First-principles data

I4/mmm Ba2ZnN2(001)/Fm-3m SrS(100) interface
functional: r2SCAN+rVV10 with HSE06 band edges
valence band lineup (Ba2ZnN2 measured from SrS): 0.824 eV
conduction band lineup (Ba2ZnN2 measured from SrS): -1.41 eV

La5AgSe8 [I-4, no. 82], electrons as charge carriers
functional: HSE06 with spin–orbit coupling
S (900 K, doping 1e+18 cm⁻³): -614 μV/K
S (900 K, doping 1e+19 cm⁻³): -417 μV/K
S (900 K, doping 1e+20 cm⁻³): -233 μV/K
S (900 K, doping 1e+21 cm⁻³): -116 μV/K

Li2SmErSe4 [P2/m, no. 10]
functional: r²SCAN
NN Li–Se separation: 2.82 Å
NN Er–Se separation: 2.84 Å
NN Sm–Se separation: 2.90 Å

Ni2CrTaO6 [R3]
functional: AM05
remark: doubtful
me*: 2.96 m_0

Rb3LiU2S6 [C2/m]
functional: r2SCAN+rVV10
calculated energy gap: 0.00 eV

glassy Te0.5As0.26Se0.24
functional: r2SCAN+rVV10
remark: a learned potential made the glass; this method failed its lab check; its conductivities tend to be low
kAF (T = 100 K): 0.124 W/m·K
kAF (T = 150 K): 0.128 W/m·K
kAF (T = 200 K): 0.130 W/m·K
kAF (T = 250 K): 0.131 W/m·K
kAF (T = 400 K): 0.132 W/m·K
kAF (T = 500 K): 0.132 W/m·K

P2O3F4 [Pcca], (010) surface
functional: r2SCAN+rVV10
surface energy γ: 0.09 J m⁻²

LaCuOSe [P4/nmm, no. 129]
functional: r²SCAN
remark: without LO-TO splitting
ω_max(Γ): 442 cm-1

ZrSi on Si(111), with segregated Ge
functional: r2SCAN with HSE06 band edges
remark: this method failed its lab check
Ec − EF at the interface: 0.25 eV
EF − Ev at the interface: 0.87 eV

CsTcF5 [Imma, no. 74]
functional: r²SCAN
hull distance: 39 meV atom⁻¹
E_coh per atom: 4.31 eV/atom
mass density: 3.86 g/cc

CaMgSi2O6 diopside, magnesium on the calcium site, in the growth that favours it most
functional: r2SCAN with HSE06 band edges
formation energy for EF in the middle of the band gap: 0.31 eV

SrTiO3 [Imma, no. 74]
functional: HSE
calculated energy gap: 3.38 eV
expt.: SrTiO3 (perovskite): band gap 3.2 eV (approximate value)

Co4PdNi [P-6m2, no. 187], neutral vacant cobalt site (next to 9 Co and 3 Pd), 54-atom cell
functional: GGA-PBEsol
average outward relaxation of the first-neighbor shell around the defect: -0.013 Å
greatest distance moved by any host atom: 0.051 Å

Y4GaPS2 [P2/m, no. 10]
functional: r²SCAN
bare Drude plasma energy: 2.60 eV
minimum unscreened plasma energy over polarizations: 2.52 eV
lowest plasmon frequency: 16.44 eV
total solar absorptance of an opaque surface: 58 %
light transmittance τv of a 10 nm layer: 47 %
bandwidth of hyperbolic dispersion: 0.00 eV

MnPd4Zn [C2/m, no. 12]
functional: r²SCAN
manganese electric field gradient (Vzz): -0.57 ×10²¹ V/m²
asymmetry parameter of the electric field gradient at Mn: 0.18
size of the Mn NMR quadrupolar coupling CQ: 4.56 MHz
highest-frequency Mn NQR line: 1.36 MHz
zinc electric field gradient (Vzz): -0.96 ×10²¹ V/m²
asymmetry parameter of the electric field gradient at Zn: 0.98

Ba3In(BO3)3 [R-3], neutral O vacancy, site 18f at 0.05 0.16 0.38, O-rich
functional: r²SCAN
E_form: 5.63 eV